DFT results

At the HSE06 with spin–orbit coupling level, AgCuZrTe3 [No. 12] shows a thermopower of the undoped material at 300 K assuming DOS-proportional scattering of 825 μV/K, a thermopower of the undoped material at 600 K assuming DOS-proportional scattering of 384 μV/K and a thermopower of the undoped material at 900 K assuming DOS-proportional scattering of 234 μV/K.